First-principles data

Calculations on La8Cu2Au (C2/m) with r2SCAN yield a hull distance of 23 meV per atom, a cohesive energy (E_coh) of 4.09 eV per atom, a D(EF) of 0.79 per eV per atom, a γ_band of 20.5 mJ/(mol K²), a ρ of 7.10 g/cm^3 and a ΔEf with SOC of -0.217 eV per atom.